DFT results

formula	symmetry	case	theory	smaller of the magnetic-ion shares of the valence and conduction band edge states in DMFT, taken as 0 when no gap exists or a wide band sets it [%]	average long-lived magnetic moment of the Fe atoms from DMFT [μB]
Fe4NiPd3	I4/mmm	double counting: fixed, bands: r2scan, kelvin: 600	r²SCAN+DMFT at 600 K with a fixed double counting	0.00	2.59